TM predicts that MgPb$_2$SnS$_4$ (P2/m, No. 10) has a conventional cell volume (Z = 1) of 186.8 Å³ and a volume per atom of 23.35 Å³.
r2SCAN gives SrIn$_8$ (I4/mmm, No. 139) a conventional cell volume of 495.7 Å³, a number of formula units Z of 2 and a volume per atom of 27.54 Å³.
PBEsol gives Ti2VNi (P4/mmm) a conventional cell volume (Z = 1) of 55.02 Å³ and a volume per atom of 13.76 Å³.
r2SCAN predicts that stannite copper zinc silicon sulfide (I$\bar{4}$2m, No. 121) has a conventional cell volume of 286.2 Å³, a number of atoms in the cell of 16 and a volume per atom of 17.89 Å³.
r2SCAN gives HfZrSn2As2 (P4mm) a conventional cell volume (6 atoms) of 129.6 Å³.
r2SCAN+D3(BJ) predicts that HfSnS2Se2 (P-3m1) has a conventional cell volume (Z = 1) of 143.7 Å³ and a volume per atom of 23.95 Å³.
r2SCAN+rVV10 predicts that TbNiIn$_2$ (Cmcm, No. 63) has a conventional cell volume of 324.8 Å³ and a number of atoms in the cell of 16.
HSEsol predicts that α-molybdenum disilicide has a conventional cell volume of 78.30 Å³ and a number of formula units Z of 2.
r2SCAN+rVV10 gives Ba$_2$SnTe$_3$ (C2/c, No. 15) a conventional cell volume of 963.8 Å³ and a number of atoms in the cell of 24.
SevenNet-0 (machine-learned potential) gives NbTiLaKO6 (F-43m) a conventional cell volume of 512.7 Å³ and a number of atoms in the cell of 40.
BLYP gives Y$_4$ZnGe$_3$ (P4/mmm, No. 123) a conventional cell volume of 191.6 Å³ and a number of formula units Z of 1.
HISS gives Na$_2$NiPd$_2$ (C2/m, No. 12) (remark: doubtful) a conventional cell volume (Z = 2) of 202.8 Å³.
OFR2 predicts that HgScAu2Si2 (P-6m2) has a conventional cell volume of 109.1 Å³ and a number of atoms in the cell of 6.
r2SCAN gives LaCu2Pd4O8 (I4/mmm) a conventional cell volume (30 atoms) of 440.1 Å³.
PET-OMAD-S+D3(BJ) (machine-learned potential) predicts that K$_2$Li$_2$HfTe$_4$ (C2/m, No. 12) has a conventional cell volume (18 atoms) of 485.3 Å³.
r2SCAN predicts that Gd$_3$IO$_8$ (Cmcm, No. 63) has a conventional cell volume (48 atoms) of 616.3 Å³.
PBE gives rock salt lanthanum monoselenide (Fm$\bar{3}$m, No. 225) a conventional cell volume of 227.4 Å³ and a number of formula units Z of 4.
PBE gives rock salt lead(II) selenide (Fm$\bar{3}$m, No. 225) a conventional cell volume (Z = 4) of 239.3 Å³ and a volume per atom of 29.91 Å³.
r2SCAN predicts that KAlGeO$_4$ (P6$_3$, No. 173) has a conventional cell volume of 214.5 Å³ and a number of formula units Z of 2.
PBEsol predicts that Li2CdSi (P-6m2) has a conventional cell volume of 70.89 Å³ and a number of atoms in the cell of 4.
r2SCAN+rVV10 gives Li$_2$BaIrCl$_8$ (P$\bar{1}$, No. 2) a conventional cell volume (Z = 1) of 288.2 Å³.
HSE06 gives Ti$_3$GeO$_8$ (Immm, No. 71) a conventional cell volume (24 atoms) of 241.2 Å³.
PBE gives MnFe$_6$ (C2/m, No. 12) a conventional cell volume of 159.9 Å³ and a number of atoms in the cell of 14.
WC predicts that ScZrNi4Al2 (P-6m2) has a conventional cell volume (8 atoms) of 113.7 Å³ and a volume per atom of 14.22 Å³.